compound; space group; method; result
Ba4Fe5Ga3O16; P1; hybrid DFT (HSE06); unit cell volume (Z = 1) 435.4 Å³
PtZnC₄N₄; #132; DFT (r2SCAN); "unit-cell volume 385.6 Å³; number of formula units Z 2"
B₄PAsSb₂; #160; N12; "volume of the unit cell (hexagonal axes, Z = 3) 359.4 Å³; volume per atom 14.98 Å³"
ordered In₀.₈Al₀.₂P₀.₆Sb₀.₄; #160; PET-MAD-S 1.6 (machine-learned potential); "unit cell volume (hexagonal axes) 840.6 Å³; number of atoms in the cell 30"
TaS; #194; DFT (PBEsol); unit cell volume (4 atoms) 59.94 Å³
Ta₂WB₂; #127; PET-MAD-S 1.6 (machine-learned potential); "cell volume V 122.1 Å³; number of formula units Z 2"
CSi₄; #119; DFT (LDA); unit cell volume (Z = 4) 304.7 Å³
TiTa2Nb3C3; R3; MACE-MPA-0 (machine-learned potential); "unit-cell volume (hexagonal axes) 372.8 Å³; number of atoms in the cell 27"
ScVAlAs; #6; PET-MAD-S 1.6 (machine-learned potential); "conventional cell volume 133.2 Å³; number of formula units Z 2; volume per atom 16.65 Å³"
CaAgCuSi₂; #22; r2SCAN+D3(BJ); "volume of the conventional unit cell 344.5 Å³; number of atoms in the cell 20"
HfPtZn₂; #216; DFT (r2SCAN); unit cell volume (16 atoms) 253.9 Å³
AuF₂; #64; r2SCAN+D4; "unit cell volume 181.7 Å³; number of atoms in the cell 12"
α-Ga₂O₃; -; DFT (r2SCAN); conventional cell volume (hexagonal axes, Z = 6) 289.2 Å³
Ba₂CaNbS₆; #12; DFT (r2SCAN); "conventional cell volume 517.8 Å³; number of atoms in the cell 20"
B₄N₃P; #6; DFT (r2SCAN); "unit cell volume 58.64 Å³; number of formula units Z 1; volume per atom 7.330 Å³"
CdGeP₂ chalcopyrite; -; hybrid DFT (HSE06); unit-cell volume (Z = 4) 359.9 Å³
VHg₂; #139; DFT (PBEsol); "cell volume V 108.1 Å³; number of atoms in the cell 6"
ScPdP; #62; DFT (r2SCAN); "unit-cell volume 189.2 Å³; number of atoms in the cell 12"
Rb2KRuF6; Fm-3m; SevenNet-l3i5 (machine-learned potential); "volume of the unit cell 754.1 Å³; number of atoms in the cell 40"
BaBiN₃; #221; TM; conventional cell volume (Z = 1) 83.94 Å³
La₂Rh₃Bi₂; #199; DFT (r2SCAN); unit cell volume (Z = 4) 691.3 Å³
Cs₂PdC₂; #164; DFT (PBE); unit cell volume (5 atoms) 151.4 Å³
YBrClI; #2; DFT (r2SCAN); "unit cell volume 522.9 Å³; number of atoms in the cell 16"
Sr₂Rh₄NiBi₃; #115; MACE-MPA-0 (machine-learned potential); "unit-cell volume (10 atoms) 225.4 Å³; volume per atom 22.54 Å³"
ordered In₀.₇₅Al₀.₂₅N; #160; DFT (PBEsol); unit cell volume (hexagonal axes, 24 atoms) 341.1 Å³
Cs₂ZnGe₃Se₈; #19; DFT (LDA); "cell volume V (56 atoms) 1544 Å³; volume per atom 27.57 Å³"
MoRu₂Ir₂Al₄; #156; DFT (LDA); "unit cell volume 147.8 Å³; number of formula units Z 1"
chalcopyrite ZnGeP2; I-42d; r2SCAN+D3; conventional cell volume (16 atoms) 313.4 Å³
Li₂HPS₄; #1; GAM; "unit cell volume 158.6 Å³; number of formula units Z 1; volume per atom 19.82 Å³"
TlGa3AlSb5; R3m; DFT (r2SCAN); unit cell volume (hexagonal axes, Z = 3) 918.6 Å³
Al₃Ge; #225; hybrid DFT (HSE06); "unit cell volume 277.7 Å³; number of formula units Z 4; volume per atom 17.35 Å³"
rhombohedral Sb; R-3m; DFT (PBEsol); "cell volume V (hexagonal axes) 178.8 Å³; number of atoms in the cell 6"